Simulation summary

Task: estimate the PBEsol result for Al2NiMn in P4/mmm, No. 123.
Answer: net magnetic moment per f.u. 2.17 μB

Q: What does r2SCAN give for FeMnP2 in Pmn2_1, No. 31?
A: The net magnetic moment per f.u. is 1.05 μB.

Q: What does r2SCAN give for Zn2Ir2B in Cmcm, No. 63?
A: The net magnetic moment per f.u. is 0.00 μB.

Q: What does r2SCAN+U give for V5Ta3O20 in P1, No. 1?
A: The net magnetic moment per f.u. is 0.00 μB.

Task: estimate the r2SCAN result for Ni10YSr in Pmmm, No. 47.
Answer: net magnetic moment per f.u. 4.38 μB

Task: estimate the r2SCAN result for Mn2LaAsN in Cmcm, No. 63.
Answer: net magnetic moment per f.u. 0.00 μB

Task: estimate the r2SCAN+D4 result for P2ICl7 in P2_1, No. 4.
Answer: net magnetic moment per f.u. 0.00 μB

Task: estimate the r2SCAN result for beta-As2Te3 in R-3m.
Answer: net magnetic moment per f.u. 0.00 μB

Q: What does HSE06 give for Ti2BaKO6 in Fm-3m, No. 225 (remark: another spin order may be lower)?
A: The net magnetic moment per f.u. is 1.0 μB.

Q: What does r2SCAN+rVV10 give for HgRb2Te2 in Ibam, No. 72?
A: The net magnetic moment per f.u. is 0.00 μB.

Task: estimate the r2SCAN+U result for HgAl2CrCl8 in P-4.
Answer: net magnetic moment per f.u. 0.00 μB

Q: What does r2SCAN+rVV10 give for HgSb2F12 in R-3, No. 148?
A: The net magnetic moment per f.u. is 0.00 μB.

Q: What does r2SCAN give for Mo3WN6 in Cmcm, No. 63?
A: The net magnetic moment per f.u. is 0.00 μB.

Task: estimate the r2SCAN result for Zn2CaP2 in P-3m1, No. 164.
Answer: net magnetic moment per f.u. 0.00 μB

Q: What does r2SCAN give for RhCuLa2O6 in R-3, No. 148?
A: The net magnetic moment per f.u. is 2.0 μB.

Q: What does HSE12 give for CuMn2As2O8 in P-1, No. 2 (remark: other calculations of this phase find no net moment)?
A: The net magnetic moment per f.u. is 11.00 μB.

Task: estimate the r2SCAN+rVV10 result for hafnium(III) iodide in P6_3/mcm, No. 193.
Answer: net magnetic moment per f.u. 0.00 μB

Q: What does r2SCAN+rVV10 give for CdHgMg2Se4 in I-42m, No. 121?
A: The net magnetic moment per f.u. is 0.00 μB.

Task: estimate the r2SCAN+rVV10 result for Ba2Si2P in Fmmm, No. 69.
Answer: net magnetic moment per f.u. 0.00 μB

Task: estimate the r2SCAN+U+rVV10 result for V2Br3Cl3 in P1.
Answer: net magnetic moment per f.u. 0.00 μB

Q: What does PBE give for Mg2BaGe2 in I4/mmm, No. 139?
A: The net magnetic moment per f.u. is 0.00 μB.

Task: estimate the r2SCAN result for V2CaO4 in Pnma, No. 62.
Answer: net magnetic moment per f.u. 0.00 μB

Task: estimate the r2SCAN result for TaRhPt in Ama2.
Answer: net magnetic moment per f.u. 0.00 μB

Q: What does r2SCANh give for cubic silver(I) phosphate?
A: The net magnetic moment per f.u. is 0.00 μB.